Simulation summary

* A15 PdV3: SOGGA unit-cell volume 106.5 Å³, number of atoms in the cell 8
* GeO8Si2Sn (P3m1, no. 156): rigid-ion Morse (force field) unit-cell volume 247.3 Å³, number of formula units Z 1, volume per atom 20.61 Å³
* K2PtH4 (I4/mmm): DFT-PBEsol unit-cell volume 249.4 Å³, number of formula units Z 2
* CaFNSr (Pmmn, no. 59): hybrid DFT (HSE06) unit-cell volume (Z = 2) 146.5 Å³
* As3Cl2NaO4 (P1, no. 1): r2SCANh unit-cell volume 205.9 Å³, number of atoms in the cell 10
* MoTaTiW (Cmm2, no. 35): AM05 unit-cell volume (Z = 2) 127.1 Å³
* AuInHfO5 (P212121): DFT (r2SCAN) unit-cell volume 431.7 Å³, number of atoms in the cell 32
* LiFe5O8 (R3m): r2SCAN+U unit-cell volume (hexagonal axes) 882.0 Å³, number of formula units Z 6, volume per atom 10.50 Å³
* LiBa4Ta3O12 (P63mc): DFT (LDA) unit-cell volume (Z = 2) 531.2 Å³
* orthorhombic beryllium silicon nitride: PET-MAD-S 1.6 (machine-learned potential) unit-cell volume 133.0 Å³, number of formula units Z 4, volume per atom 8.313 Å³
* Au2BiPd3 (P-3m1, no. 164): DFT (r2SCAN) unit-cell volume (Z = 1) 105.0 Å³, volume per atom 17.50 Å³
* Fe2TiO4 (C2/m): r2SCAN+U unit-cell volume (Z = 4) 330.7 Å³, volume per atom 11.81 Å³
* w-indium mononitride: hybrid DFT (HSE06) unit-cell volume (Z = 2) 61.76 Å³
* Hg2STe (P-4m2): DFT-PBEsol unit-cell volume (4 atoms) 119.8 Å³, volume per atom 29.94 Å³
* Fe2PdTi3 (P4/mmm, no. 123): DFT (r2SCAN) unit-cell volume (6 atoms) 81.99 Å³
* PbAl2S3 (P-3m1): DFT (r2SCAN) unit-cell volume (36 atoms) 816.1 Å³